Computed values

Crystal  Symmetry  Method  Result
Ti3Mn3SiAs2  No. 189  r2SCAN meta-GGA  interband ε2 (3 eV) 12; interband ε2 (5 eV) 9.2
CuAl3  No. 62  r2SCAN meta-GGA  interband ε2 (0.5 eV) 104; interband ε2 (0.75 eV) 88; interband ε2 (1 eV) 78; interband ε2 (1.25 eV) 72; interband ε2 (1.5 eV) 60; interband ε2 (2 eV) 41
SrPd3P2  No. 12  r2SCAN meta-GGA  interband ε2 (0.5 eV) 73; interband ε2 (0.75 eV) 45; interband ε2 (1 eV) 38; interband ε2 (1.25 eV) 27; interband ε2 (1.5 eV) 18; interband ε2 (2 eV) 8.7
Ti6Ru5Ir  No. 71  r2SCAN meta-GGA  interband ε2 (3 eV) 28; interband ε2 (5 eV) 15
Ba2AgZn3Sn4  No. 115  r2SCAN meta-GGA  interband ε2 (0.5 eV) 77; interband ε2 (0.75 eV) 31; interband ε2 (1 eV) 17; interband ε2 (1.25 eV) 11; interband ε2 (1.5 eV) 13; interband ε2 (2 eV) 19
NiRhZnSn  No. 216  r2SCAN meta-GGA  interband ε2 (0.5 eV) 23; interband ε2 (0.75 eV) 8.1; interband ε2 (1 eV) 7.5; interband ε2 (1.25 eV) 8.6; interband ε2 (1.5 eV) 10; interband ε2 (2 eV) 10
Sr2PdSb3  No. 25  r2SCAN+rVV10  interband ε2 (3 eV) 8.6; interband ε2 (5 eV) 7.0
VCr2C  No. 63  r2SCAN meta-GGA  interband ε2 (3 eV) 21; interband ε2 (5 eV) 11
La2AgSn3  Fmmm  r2SCAN meta-GGA  interband ε2 (0.5 eV) 28; interband ε2 (0.75 eV) 27; interband ε2 (1 eV) 27; interband ε2 (1.25 eV) 27; interband ε2 (1.5 eV) 27; interband ε2 (2 eV) 19
Hf6In2Al  No. 189  r2SCAN meta-GGA  interband ε2 (3 eV) 14; interband ε2 (5 eV) 8.0
Y2TiPt3Ge4  No. 115  r2SCAN meta-GGA  interband ε2 (0.5 eV) 55; interband ε2 (0.75 eV) 38; interband ε2 (1 eV) 27; interband ε2 (1.25 eV) 25; interband ε2 (1.5 eV) 25; interband ε2 (2 eV) 18
ErPt2Sn  No. 194  r2SCAN meta-GGA  interband ε2 (3 eV) 9.8; interband ε2 (5 eV) 8.7
Ta2V3Sn  No. 194  r2SCAN meta-GGA  interband ε2 (0.5 eV) 88; interband ε2 (0.75 eV) 47; interband ε2 (1 eV) 36; interband ε2 (1.25 eV) 35; interband ε2 (1.5 eV) 34; interband ε2 (2 eV) 24
Ti2RhPd  No. 123  r2SCAN meta-GGA  interband ε2 (0.5 eV) 48; interband ε2 (0.75 eV) 34; interband ε2 (1 eV) 44; interband ε2 (1.25 eV) 34; interband ε2 (1.5 eV) 25; interband ε2 (2 eV) 17
Sc3RuPd2Ge3  Amm2  r2SCAN meta-GGA  interband ε2 (3 eV) 14; interband ε2 (5 eV) 8.8
Ni6ZnB2  No. 71  r2SCAN meta-GGA  interband ε2 (0.5 eV) 125; interband ε2 (0.75 eV) 69; interband ε2 (1 eV) 50; interband ε2 (1.25 eV) 40; interband ε2 (1.5 eV) 29; interband ε2 (2 eV) 21
NiPd3Sn2  No. 72  r2SCAN meta-GGA  interband ε2 (3 eV) 11; interband ε2 (5 eV) 6.4
ScRuIrSi2  No. 119  r2SCAN meta-GGA  interband ε2 (3 eV) 12; interband ε2 (5 eV) 8.9
SrLa2Au6  No. 191  r2SCAN meta-GGA  interband ε2 (0.5 eV) 48; interband ε2 (0.75 eV) 35; interband ε2 (1 eV) 24; interband ε2 (1.25 eV) 19; interband ε2 (1.5 eV) 17; interband ε2 (2 eV) 8.6
La4Pb3  I-43d  r2SCAN meta-GGA  interband ε2 (3 eV) 13; interband ε2 (5 eV) 10
Pd3AuBi8  No. 148  r2SCAN+rVV10  interband ε2 (0.5 eV) 78; interband ε2 (0.75 eV) 72; interband ε2 (1 eV) 72; interband ε2 (1.25 eV) 46; interband ε2 (1.5 eV) 38; interband ε2 (2 eV) 28
La2RhPd3P4  P-4m2  r2SCAN meta-GGA  interband ε2 (0.5 eV) 57; interband ε2 (0.75 eV) 48; interband ε2 (1 eV) 34; interband ε2 (1.25 eV) 19; interband ε2 (1.5 eV) 14; interband ε2 (2 eV) 14
Sr3Pd  No. 63  r2SCAN+rVV10  interband ε2 (0.5 eV) 69; interband ε2 (0.75 eV) 49; interband ε2 (1 eV) 29; interband ε2 (1.25 eV) 19; interband ε2 (1.5 eV) 15; interband ε2 (2 eV) 6.9
NiRhPt2  No. 65  r2SCAN meta-GGA  interband ε2 (0.5 eV) 139; interband ε2 (0.75 eV) 69; interband ε2 (1 eV) 45; interband ε2 (1.25 eV) 37; interband ε2 (1.5 eV) 35; interband ε2 (2 eV) 24